r2SCAN meta-GGA predicts that SrMg4AsP7 (space group P1) has a mean interatomic distance between magnesium and its 6 nearest neighbouring atoms of 2.805 angstrom.